First-principles data

| Formula | Space group | Theory | Result |
|---|---|---|---|
| monoclinic CsKSnF$_{6}$ | C2, no. 5 | GGA-PBEsol | unit cell volume (Z = 2) 407.1 Å³ |
| tetragonal AgUF$_{6}$ | P4$_{2}$/mcm, no. 132 | r²SCAN | unit cell volume (16 atoms) 255.0 Å³ |
| rhombohedral LiBSe$_{2}$ | R3m, no. 160 | GGA-PBEsol | unit cell volume (hexagonal axes) 219.4 Å³; number of formula units Z 3 |
| CsDyMgSe3 | Cmcm | r2SCAN+rVV10 | unit cell volume (Z = 4) 739.4 Å³ |
| AgYSn2 | P4/mmm | PET-MAD-S 1.6 (machine-learned potential) | unit-cell volume 93.50 Å³; number of atoms in the cell 4 |
| orthorhombic LaAsTe | Pnma, no. 62 | r²SCAN | conventional cell volume 346.5 Å³; number of atoms in the cell 12 |
| monoclinic Be$_{2}$NbN$_{3}$ | Cc, no. 9 | r²SCAN | cell volume 231.1 Å³; number of atoms in the cell 24; volume per atom 9.630 Å³ |
| Pt3CuB | R-3c | r²SCAN | unit cell volume (hexagonal axes, Z = 6) 406.5 Å³ |
| NaGaTe2 | I-42d | HSE | conventional cell volume (16 atoms) 546.9 Å³ |
| CsInBr2 | C2/c | GGA-PBEsol | conventional cell volume (16 atoms) 651.2 Å³ |
| Hf2Se3S | P-3m1 | rev-vdW-DF2 | cell volume (12 atoms) 294.0 Å³ |
| rhombohedral In$_{2}$HfN$_{2}$ | R$\bar{3}$m, no. 166 | DFT-LDA | unit cell volume (hexagonal axes, Z = 3) 247.9 Å³ |
| monoclinic Rb$_{2}$TbTmTe$_{4}$ | P2/m, no. 10 | r2SCAN+rVV10 | cell volume V (8 atoms) 290.6 Å³ |
| Na11Li5Ba14N6 | F-43m | r²SCAN | unit cell volume (144 atoms) 5684 Å³; volume per atom 39.47 Å³ |
| TiSbTe4 | P2/c | r2SCAN+rVV10 | volume of the unit cell (Z = 2) 365.0 Å³ |
| trigonal Ti$_{8}$Al$_{2}$C$_{3}$N$_{3}$ | P$\bar{3}$m1, no. 164 | GGA-PBE | unit cell volume 188.2 Å³; number of formula units Z 1 |
| rhombohedral LuLaN$_{2}$ | R$\bar{3}$m, no. 166 | r²SCAN | unit-cell volume (hexagonal axes) 189.8 Å³; number of formula units Z 3 |
| hexagonal Sr$_{2}$CuZn | P6$_{3}$/mmc, no. 194 | r2SCAN+rVV10 | conventional cell volume (Z = 2) 258.0 Å³ |
| tetragonal CuTa$_{2}$Sb$_{3}$ | P$\bar{4}$m2, no. 115 | DFT-LDA | cell volume V (6 atoms) 113.8 Å³ |
| triclinic V$_{4}$O$_{5}$F$_{7}$ | P1, no. 1 | r2SCAN+U | conventional cell volume 197.1 Å³; number of formula units Z 1 |
| hexagonal Mg$_{2}$Ti$_{3}$O$_{8}$ | P6$_{3}$mc, no. 186 | r2SCANh | volume of the unit cell (Z = 2) 281.1 Å³ |
| C15 ScAl2 | Fd-3m | r²SCAN | cell volume V (Z = 8) 431.3 Å³ |
| YSc2InN | P4/mmm | PET-OMAD-S (machine-learned potential) | cell volume 93.57 Å³; number of atoms in the cell 5 |
| Nd3Pd6Sb5 | Pmmn | r²SCAN | cell volume (Z = 2) 610.4 Å³ |